K₂Sn₂S₅ (No. 15); AM05; unit-cell parameter a: 11.118 Å; lattice parameter b: 7.953 Å; lattice constant c: 11.595 Å; β: 108.11 °
IrSn₄ (No. 68); r²SCAN; Sn-site V_zz: 12.1 ×10²¹ V/m²; asymmetry parameter of the electric field gradient at Sn: 0.70
Ba₂GeTe₂Se₂ (No. 11), fluorine dopant on a selenium site (F_Se), under the most favorable growth conditions for the defect; r²SCAN+rVV10 with HSE06 band edges (remark: further charges may be stable); defect formation energy E^f for a mid-gap Fermi level: 1.39 eV
Rh₂Ir₃Pt₂ (No. 65); r²SCAN; unscreened Drude ħω_p: 6.01 eV; minimum Drude plasma frequency over polarization directions: 4.74 eV; −Re(ε)/Im(ε) at a wavelength of 633 nm: 0.86; solar absorptivity of the opaque material: 20 %; luminous transmittance T_lum for a 10 nm thin film: 10 %; hyperbolic spectral bandwidth Δ(ħω): 0.00 eV
TaCo2Ga (P4/mmm); PBEsol; net spin moment: 0.33 μ_B/atom
hafnium triselenide (HfSe₃) (No. 11), -1.5% isotropic strain within the (001) plane; r²SCAN+D3(BJ); frequency of the lowest Γ-point optical mode (negative values denote imaginary frequencies): 47.90 cm-1
W₃Lu gate electrode on a-SiO₂; r²SCAN with HSE06 band edges (remark: a learned potential made the glass; doubtful); p-type barrier height: 5.757 eV
MnAlCr2Se6 (R3); r²SCAN; net spin moment: 1.00 μ_B/atom
BaCr₂S₄ (No. 59); r²SCAN; conduction-band effective mass along a: 1.2 m_0; electron effective mass along the c axis: 1.6 m_0; electron effective mass along b: 34 m_0
Pb₂S₅ (No. 1); r²SCAN+rVV10; K_0: 34 GPa
MgIn7 (Fm-3m); r²SCAN; unit-cell parameter a: 9.319 Å
Ba₂FePtO₆ (No. 166); r²SCAN+U; Ba 5p electron count per atom (filled states): 5.9; centroid of the occupied Ba 5p PDOS (E_F = 0): -11.12 eV; Fe 3d electron count per atom (filled states): 5.7; centroid of the occupied Fe 3d PDOS (E_F = 0): -5.74 eV; Pt 5d electron count per atom (filled states): 7.4; centroid of the occupied Pt 5d PDOS (E_F = 0): -4.48 eV
lutetium oxide iodide (LuOI) (No. 129), CB electrons; r²SCAN + SOC; thermopower S with 1e+18 carriers/cm³ at 900 K: -761 μV/K; thermopower S with 1e+19 carriers/cm³ at 900 K: -562 μV/K; thermopower S with 1e+20 carriers/cm³ at 900 K: -364 μV/K; thermopower S with 1e+21 carriers/cm³ at 900 K: -166 μV/K
Sr₂Au₂Sn (No. 15); r²SCAN; volume: 27.2 Å³ per atom
Sr2CuO2Cl2 (I4/mmm), at 600 K; r²SCAN; κ_L,a: 2.7 W m-1 K-1; κ_L along b: 2.7 W m-1 K-1; c-axis lattice thermal conductivity: 0.65 W m-1 K-1
Ba₂Mg₃In₄Ga (No. 115); r²SCAN; plasma frequency ω_p: 4.18 eV; Fermi velocity v_F (rms): 7.05 ×10⁵ m/s; ρ·λ: 21.1 ×10⁻¹⁶ Ω m²; minimum plasma frequency: 2.48 eV; plasma frequency along the direction where it is highest: 4.81 eV; resistivity–mean free path product along the best axis: 16.3 ×10⁻¹⁶ Ω m²